First-principles data

Ga4SnSb2Te (space group I-42m) by r2SCAN+rVV10 -> rms displacement along one axis at 0 K (Ga) 0.046 Å, rms displacement along one axis at 0 K (Sn) 0.040 Å, rms displacement along one axis at 0 K (Sb) 0.039 Å, rms displacement along one axis at 0 K (Te) 0.039 Å
Nb2S9 (space group P-1) by r2SCAN+rVV10 -> rms displacement along one axis at 0 K (Nb) 0.037 Å, rms displacement along one axis at 0 K (S) 0.056 Å
SrCo2Fe(PO4)3 (space group Imma) by r2SCAN+U -> rms displacement along one axis at 0 K (Sr) 0.043 Å, rms displacement along one axis at 0 K (Co) 0.041 Å, rms displacement along one axis at 0 K (Fe) 0.039 Å, rms displacement along one axis at 0 K (P) 0.039 Å, rms displacement along one axis at 0 K (O) 0.056 Å
AgNiF3 (space group Cmcm) by r2SCAN+U -> rms displacement along one axis at 0 K (Ag) 0.045 Å, rms displacement along one axis at 0 K (Ni) 0.041 Å, rms displacement along one axis at 0 K (F) 0.063 Å
Co2ZrAl (space group Fm-3m) by r2SCAN meta-GGA -> rms displacement along one axis at 0 K (Co) 0.040 Å, rms displacement along one axis at 0 K (Zr) 0.033 Å, rms displacement along one axis at 0 K (Al) 0.048 Å
K3PuO4(OH)2·2H2O (space group P2_1/c) by r2SCAN meta-GGA -> rms displacement along one axis at 0 K (K) 0.063 Å, rms displacement along one axis at 0 K (Pu) 0.032 Å, rms displacement along one axis at 0 K (O) 0.070 Å, rms displacement along one axis at 0 K (H) 0.132 Å
P-Cu2MoS4 by r2SCAN+rVV10 -> rms displacement along one axis at 0 K (Cu) 0.050 Å, rms displacement along one axis at 0 K (Mo) 0.037 Å, rms displacement along one axis at 0 K (S) 0.054 Å
CdSiAsP (space group Cc) by r2SCAN meta-GGA -> rms displacement along one axis at 0 K (Cd) 0.044 Å, rms displacement along one axis at 0 K (Si) 0.049 Å, rms displacement along one axis at 0 K (As) 0.041 Å, rms displacement along one axis at 0 K (P) 0.049 Å
BaAgF4 (space group I4/mcm) by r2SCAN meta-GGA -> rms displacement along one axis at 0 K (Ag) 0.043 Å, rms displacement along one axis at 0 K (Ba) 0.039 Å, rms displacement along one axis at 0 K (F) 0.075 Å
pyrochlore Y2Ge2O7 by r2SCAN meta-GGA -> rms displacement along one axis at 0 K (Y) 0.036 Å, rms displacement along one axis at 0 K (Ge) 0.032 Å, rms displacement along one axis at 0 K (O) 0.051 Å
InGeSbO6 (space group P4_2nm) by r2SCAN meta-GGA -> rms displacement along one axis at 0 K (In) 0.031 Å, rms displacement along one axis at 0 K (Ge) 0.033 Å, rms displacement along one axis at 0 K (Sb) 0.028 Å, rms displacement along one axis at 0 K (O) 0.053 Å
AgIn5Se8 (space group P-42m) by r2SCAN+rVV10 -> rms displacement along one axis at 0 K (Ag) 0.057 Å, rms displacement along one axis at 0 K (In) 0.043 Å, rms displacement along one axis at 0 K (Se) 0.047 Å
Ti2CN (space group P4/mmm) by r2SCAN meta-GGA -> rms displacement along one axis at 0 K (Ti) 0.037 Å, rms displacement along one axis at 0 K (C) 0.049 Å, rms displacement along one axis at 0 K (N) 0.049 Å
YScOSe2 (space group P4/nmm) by r2SCAN meta-GGA -> rms displacement along one axis at 0 K (Y) 0.038 Å, rms displacement along one axis at 0 K (Sc) 0.048 Å, rms displacement along one axis at 0 K (O) 0.054 Å, rms displacement along one axis at 0 K (Se) 0.045 Å
Y2Cu2In (space group P4/mbm) by r2SCAN meta-GGA -> rms displacement along one axis at 0 K (Y) 0.042 Å, rms displacement along one axis at 0 K (Cu) 0.048 Å, rms displacement along one axis at 0 K (In) 0.042 Å
Y3MnO6 (space group Cmc2_1) by r2SCAN+U -> rms displacement along one axis at 0 K (Y) 0.035 Å, rms displacement along one axis at 0 K (Mn) 0.040 Å, rms displacement along one axis at 0 K (O) 0.056 Å